Computed values

At the r2SCAN meta-GGA level, TiNi5Al4 (P4/mmm) shows a hull distance of 45 meV/atom, an E_coh per atom of 4.85 eV/atom, a total density of states (TDOS) at EF of 0.60 per eV per atom, a bare electronic specific heat coefficient γ of 14.2 mJ/(mol K²) and a ρ of 6.19 g/cm3.
At the r2SCAN meta-GGA level, Ni6IrCu2 (C2/m) shows a hull distance of 119 meV/atom, an E_coh per atom of 4.64 eV/atom, a total density of states (TDOS) at EF of 1.09 per eV per atom, a bare electronic specific heat coefficient γ of 23.13 mJ/(mol K²), a ρ of 10.84 g/cm3 and a formation energy with SOC of 0.110 eV/atom.
At the r2SCAN meta-GGA level, Li3SmBi2 (P-3m1) (remark: 4f levels left out) shows a hull distance of 0.0 meV/atom, a total density of states (TDOS) at EF of 0.03 per eV per atom, a bare electronic specific heat coefficient γ of 0.36 mJ/(mol K²), a ρ of 7.01 g/cm3 and a formation energy with SOC of -0.810 eV/atom.
At the r2SCAN meta-GGA level, Ca2Ir3Ge5 (Ibam) shows a hull distance of 3 meV/atom, an E_coh per atom of 5.13 eV/atom, a total density of states (TDOS) at EF of 0.34 per eV per atom, a bare electronic specific heat coefficient γ of 8.1 mJ/(mol K²), a ρ of 9.36 g/cm3 and a formation energy with SOC of -0.622 eV/atom.
At the r2SCAN meta-GGA level, Sc3ZrCo2 (Pmc2_1) shows a hull distance of 112 meV/atom, an E_coh per atom of 4.66 eV/atom, a total density of states (TDOS) at EF of 0.92 per eV per atom, a bare electronic specific heat coefficient γ of 13.02 mJ/(mol K²) and a ρ of 5.22 g/cm3.
According to r2SCAN meta-GGA, Ca4Mg3Zn (P4/mmm) has a hull distance of 26 meV/atom, an E_coh per atom of 1.98 eV/atom, a total density of states (TDOS) at EF of 0.73 per eV per atom, a bare electronic specific heat coefficient γ of 13.68 mJ/(mol K²) and a ρ of 2.10 g/cm3.
According to r2SCAN meta-GGA, Sr3Zn4Ge4 (Immm) has a hull distance of 6 meV/atom, an E_coh per atom of 2.96 eV/atom, a total density of states (TDOS) at EF of 0.26 per eV per atom, a bare electronic specific heat coefficient γ of 6.8 mJ/(mol K²) and a ρ of 5.50 g/cm3.
According to r2SCAN+rVV10, YPu2I6 (C2/m) has a hull distance of 29 meV/atom, an E_coh per atom of 3.68 eV/atom, a total density of states (TDOS) at EF of 0.69 per eV per atom, a bare electronic specific heat coefficient γ of 14.76 mJ/(mol K²), a ρ of 6.52 g/cm3 and a formation energy with SOC of -1.343 eV/atom.
According to r2SCAN meta-GGA, Y3Ag4Zn2 (C2/m) has a hull distance of 44 meV/atom, an E_coh per atom of 3.29 eV/atom, a total density of states (TDOS) at EF of 0.64 per eV per atom, a bare electronic specific heat coefficient γ of 13.59 mJ/(mol K²) and a ρ of 7.21 g/cm3.
According to r2SCAN meta-GGA, Sc2Ir5AlSi2 (P4/mbm) has a hull distance of 45 meV/atom, an E_coh per atom of 6.67 eV/atom, a total density of states (TDOS) at EF of 0.28 per eV per atom, a bare electronic specific heat coefficient γ of 6.5 mJ/(mol K²), a ρ of 12.5 g/cm3 and a formation energy with SOC of -0.986 eV/atom.
At the r2SCAN meta-GGA level, Ba2Cu2AsP (P-6m2) shows a hull distance of 6 meV/atom, an E_coh per atom of 3.91 eV/atom, a total density of states (TDOS) at EF of 0.10 per eV per atom, a bare electronic specific heat coefficient γ of 1.44 mJ/(mol K²) and a ρ of 5.80 g/cm3.
According to r2SCAN meta-GGA, Hf4NbSn3 (I4/mcm) has a hull distance of 12 meV/atom, an E_coh per atom of 5.60 eV/atom, a total density of states (TDOS) at EF of 0.66 per eV per atom, a bare electronic specific heat coefficient γ of 12.56 mJ/(mol K²), a ρ of 11.4 g/cm3 and a formation energy with SOC of -0.400 eV/atom.